Formula, Symmetry, Functional, Field gradient Vzz (Mn) [×10²¹ V/m²], Field gradient's asymmetry (Mn), Quadrupole coupling size (Mn) [MHz], Highest NQR line (Mn) [MHz], Field gradient Vzz (Sn) [×10²¹ V/m²], Field gradient's asymmetry (Sn)
I4MnSn, C2/m, r²SCAN+U+rVV10, -0.66, 0.73, 5.27, 1.46, 1.40, 0.58